Calculated properties

1. Rb₂NaPbF₆ (space group No. 225): r²SCAN total spin moment per formula unit 0.00 μB
2. Na₂ZnGe (space group No. 194): r²SCAN magnetic moment 0.00 μB/formula unit
3. Ba₂CoAuN₂ (space group No. 47): HSE06 magnetic moment 0.00 μB/formula unit
4. LaNi₂Sb₂ (space group No. 129): r²SCAN net magnetic moment 0.00 μB per formula unit
5. LiTb₂Bi₄ (space group No. 115): r2SCAN+rVV10 (remark: 4f moments left out) net magnetisation 0.00 μB per formula unit
6. V₂SeTe (space group No. 12): LAK (remark: another spin order may be lower) total magnetic moment 3.77 μB per formula unit
7. InVO4 (space group Cmcm): r²SCAN net magnetisation 0.01 μB per formula unit
8. Cu₁₆Mg₇Sn₈ReTe₃₂ (space group No. 121): r2SCAN+rVV10 total spin moment per formula unit 0.00 μB
9. Ni₃Ga₄O₆F₆ (space group No. 217): r²SCAN (remark: another spin order may be lower) magnetic moment 1.99 μB/formula unit
10. double perovskite Sr₂AlNbO₆: r2SCAN0 magnetic moment 0.00 μB per formula unit
11. Ni4MnAl3 (space group Im-3m): WC (remark: other calculations of this phase find no net moment) magnetic moment per formula unit 3.89 μB
12. CaScGe (space group P4/nmm): r²SCAN magnetic moment per formula unit 1.00 μB